Simulation summary

Q: What does r2SCAN give for Ba2Fe2OSe2F2 [I4/mmm, tetragonal]?
A: The phonon entropy S_ph(50 K) is 32.4 J/(mol K), the phonon entropy S_ph(100 K) is 104.4 J/(mol K), the phonon entropy S_ph(200 K) is 223.2 J/(mol K), the phonon entropy S_ph(298 K) is 304.2 J/(mol K), the phonon entropy S_ph(600 K) is 455.4 J/(mol K) and the phonon entropy S_ph(1000 K) is 568.8 J/(mol K).

Task: estimate the r2SCAN result for ordered YGa0.2Al0.8 [P4/mmm, tetragonal].
Answer: ΔE_hull 60 meV per atom, cohesive energy of the solid 4.26 eV atom⁻¹, electronic density of states at the Fermi level N(E_F) 0.34 per eV per atom, Sommerfeld parameter γ from the bare DOS at E_F 1.58 mJ/(mol K²) and mass per unit volume 4.44 g/cc

Q: What does r2SCAN give for SrAg4Al9 [I4/mcm]?
A: The ΔE_hull is 37 meV per atom, the cohesive energy of the solid is 3.36 eV atom⁻¹, the electronic density of states at the Fermi level N(E_F) is 0.40 per eV per atom, the Sommerfeld parameter γ from the bare DOS at E_F is 13.2 mJ/(mol K²) and the mass per unit volume is 4.89 g/cc.

Q: What does PBEsol+DMFT give for Co2NiCu2 [R-3m, rhombohedral]?
A: The electronic specific heat coefficient is 89.35 mJ/(mol K²).

Q: What does PBEsol+DMFT give for the (001) surface of NiCu8 [I4/mmm] (3.6 Å film)?
A: The electronic specific heat coefficient is 11.961 mJ/(mol K²).

Task: estimate the r2SCAN result for SrSF [Cmce].
Answer: phonon entropy S_ph(50 K) 7.2 J/(mol K), phonon entropy S_ph(100 K) 27.6 J/(mol K), phonon entropy S_ph(200 K) 64.5 J/(mol K), phonon entropy S_ph(298 K) 90.9 J/(mol K), phonon entropy S_ph(600 K) 140.7 J/(mol K) and phonon entropy S_ph(1000 K) 178.5 J/(mol K)

Task: estimate the r2SCAN result for NiAl [R-3].
Answer: ΔE_hull 42 meV per atom, cohesive energy of the solid 4.76 eV atom⁻¹, electronic density of states at the Fermi level N(E_F) 0.28 per eV per atom, Sommerfeld parameter γ from the bare DOS at E_F 1.32 mJ/(mol K²) and mass per unit volume 5.97 g/cc
Experiment gives NiAl (Pm-3m) a density of 5850 kg/m³.

Task: estimate the r2SCAN result for ordered Ga0.5Al0.5P [P21/m, monoclinic].
Answer: mean linear expansion coefficient α at 300 K 4.941 ppm/K, mode-averaged Grüneisen parameter at T = 300 K 0.705, heat capacity at constant pressure (300 K) 42.44 J/(mol K) and 298.15 K entropy 46.20 J/(mol K)